Computed values

Within r²SCAN+rVV10, Cd2At3Br [Pmm2] is found to have a hole density of states mass of 2.6 m_e, an effective density of valence states at 300 K of 1.1e+20 per cm³ and a distance to the next valence band of 0.07 eV.
ScPuBr4 [P-1] was studied in r²SCAN+rVV10, where its hole density of states mass equals 7.1 m_e, its effective density of valence states at 300 K equals 4.7e+20 per cm³ and its distance to the next valence band of its spin equals 0.18 eV.
GaHPo [Cm] was studied in r²SCAN+rVV10, where its hole density of states mass equals 3.1 m_e, its effective density of valence states at 300 K equals 1.3e+20 per cm³ and its distance to the next valence band equals 0.00 eV.
AsSe2 [C2/m] was studied in r²SCAN+rVV10, where its hole density of states mass equals 1.2 m_e, its effective density of valence states at 300 K equals 3.4e+19 per cm³ and its distance to the next valence band equals 0.12 eV.